Calculated properties

Compound  Symmetry  System  Method  Remark  Result
InTa(PO4)2(SO4)  Cc  Ti on Ta's site  r2SCAN with HSE06 band edges  further charges may be stable  number of unpaired electrons in the 0 charge state 1; number of unpaired electrons in the -1 charge state 0.00; number of unpaired electrons in the -2 charge state 1
3R-WSe2  R3m, no. 160  H interstitial defect (H_i)  r2SCAN+rVV10 with HSE06 band edges  -  number of unpaired electrons in the +1 charge state 0.00; number of unpaired electrons in the 0 charge state 1